Simulation summary

When NaAlPo2 (I-42d, No. 122) is calculated with r²SCAN, the net magnetic moment is 0.00 μB per formula unit.

We ran r2SCAN+rVV10 on Sc5Si3 (P63/mcm) and found that its net magnetic moment is 0.00 μB per formula unit.

When HfTiSi (P4/nmm, No. 129) is calculated with r²SCAN, the net magnetic moment is 0.00 μB per formula unit.

When Ni2Al5Ge (P21/m, No. 11) is calculated with r²SCAN, the net magnetic moment is 0.00 μB per formula unit.

When Li2CrF4 (C2/m) is calculated with r2SCAN+U (remark: the magnetic order is undecided), the net magnetic moment is 4.00 μB per formula unit.

When Mo3Fe8Ru (P3m1, No. 156) is calculated with r²SCAN, the net magnetic moment is 21.70 μB per formula unit.

We ran r2SCAN+U on MnVF5 (C2/c, No. 15) and found that its net magnetic moment is 7.0 μB per formula unit.

We ran r²SCAN on Ti4Ga2C3 (P-3m1, No. 164) and found that its net magnetic moment is 0.00 μB per formula unit.

When LiC5 (Cmmm, No. 65) is calculated with r²SCAN, the net magnetic moment is 0.00 μB per formula unit.

We ran r2SCAN+U on SrMn3O4 (Pm-3n, No. 223) and found that its net magnetic moment is 0.00 μB per formula unit.

We ran r2SCAN+rVV10 on MnSbTe3 (Pnma, No. 62) and found that its net magnetic moment is 4.0 μB per formula unit.

We ran GGA-PBEsol on NiNbO4 (I41md) and found that its net magnetic moment is 1.00 μB per formula unit.

When Ag3AlTe3 (C2221, No. 20) is calculated with r2SCAN+rVV10, the net magnetic moment is 0.00 μB per formula unit.

We ran r²SCAN on FeGeSi30 (P1, No. 1) and found that its net magnetic moment is 0.00 μB per formula unit.

When CdHSF (Pmn21) is calculated with r2SCAN+rVV10, the net magnetic moment is 0.00 μB per formula unit.

We ran LDA+U on PbMn2F6 (P-31m, No. 162) (remark: other calculations of this phase find no net moment) and found that its net magnetic moment is 10.00 μB per formula unit.

When LuU2Zr2C5 (R-3m, No. 166) is calculated with r²SCAN, the net magnetic moment is 0.00 μB per formula unit.

We ran r²SCAN on YCu2Ga2 (I4/mmm, No. 139) and found that its net magnetic moment is 0.00 μB per formula unit.

We ran r²SCAN on BaRu2As2 (P4/nmm) and found that its net magnetic moment is 0.00 μB per formula unit.

We ran r2SCAN+rVV10 on Bi2InPSe3 (P3m1, No. 156) and found that its net magnetic moment is 0.00 μB per formula unit.

We ran r2SCAN+rVV10 on Ba2SnTe3 (Imm2, No. 44) and found that its net magnetic moment is 0.00 μB per formula unit.

When Mg3NiU2Ru3SbO20 (Cmm2, No. 35) is calculated with r²SCAN (remark: the magnetic order is undecided), the net magnetic moment is 1.00 μB per formula unit.

We ran r²SCAN on Ti3Ag3Au (Cmmm, No. 65) (remark: another spin order may be lower) and found that its net magnetic moment is 0.68 μB per formula unit.

We ran r²SCAN on Rb2Sn2O3 (Pmmn, No. 59) and found that its net magnetic moment is 0.00 μB per formula unit.